Computed values

Formula & Symmetry & Functional & Result \\
\hline
triclinic KZn2(HPO4)(PO4) & #2 & DFT (r2SCAN) & C24 5.8 GPa; C25 -1.7 GPa; C26 5.8 GPa; C34 2.2 GPa; C35 3.5 GPa; C36 0.9 GPa \\
Ba2RhAg2 & C2/m & DFT (r2SCAN) & C11 40.8 GPa; C12 23.3 GPa; C13 25.4 GPa; C22 53.5 GPa; C23 25.7 GPa; C33 53.6 GPa \\
Mg2ZnN2 & C2/m & DFT (r2SCAN) & C44 35.6 GPa; C55 39.3 GPa; C66 65.2 GPa; C15 5.0 GPa; C25 -6.5 GPa; C35 15.0 GPa \\
orthorhombic Cu2GeSiTe4 & #42 & r²SCAN+rVV10 & C44 23.3 GPa; C66 17.8 GPa \\
La6Ti3S14 & P3 & DFT (r2SCAN) & C11 104 GPa; C12 38.7 GPa; C13 50.0 GPa; C33 80.0 GPa; C44 32.9 GPa; C14 2.0 GPa \\
Hf2ZrAlN & Cmcm & DFT (r2SCAN) & C44 90.7 GPa; C55 126 GPa; C66 142 GPa \\
hexagonal ZrNiZn intermetallic & #189 & DFT (r2SCAN) & C11 204 GPa; C12 105 GPa; C13 129 GPa; C33 165 GPa; C44 72.9 GPa \\
tetragonal ZrFePt6 intermetallic & #123 & DFT (r2SCAN) & C11 334 GPa; C12 197 GPa; C13 198 GPa; C33 336 GPa; C44 125 GPa; C66 118 GPa \\